[DFT-r2SCAN] CuAl2 [I4/mmm]: conventional cell volume = 85.00 Å³, number of formula units Z = 2
[DFT-r2SCAN] BaNb2Al20 [Fd-3m]: conventional cell volume (Z = 8) = 3253 Å³
[DFT-r2SCAN] Nb3AlO6 [P6322]: conventional cell volume (20 atoms) = 219.2 Å³
[SevenNet-0 (machine-learned potential)] Sr2HfTiO6 [I4/m]: conventional cell volume = 261.5 Å³, number of formula units Z = 2
[WC] SiCO4 [P1]: conventional cell volume = 139.3 Å³, number of atoms in the cell = 12
[r2SCAN+rVV10] CaAg2SnBr6 [R-3]: conventional cell volume (hexagonal axes, Z = 3) = 894.9 Å³
[DFT-r2SCAN] ErCoC6N6 [P63/mmc]: conventional cell volume = 607.6 Å³, number of atoms in the cell = 28
[DFT-r2SCAN] TiRaO3 [Pm-3m]: conventional cell volume = 66.45 Å³, number of formula units Z = 1
[DFT-r2SCAN] ZrNb2Pt [Ama2]: conventional cell volume = 290.1 Å³, number of atoms in the cell = 16
[DFT-PBEsol] YNi2C2 [Fddd]: conventional cell volume = 448.1 Å³, number of atoms in the cell = 40
[DFT-r2SCAN] MoCr2Pt8 [C2/m]: conventional cell volume = 329.3 Å³, number of atoms in the cell = 22, volume per atom = 14.97 Å³
[DFT (LDA)] Fe2CoMn [P4/mmm]: conventional cell volume = 38.84 Å³, number of atoms in the cell = 4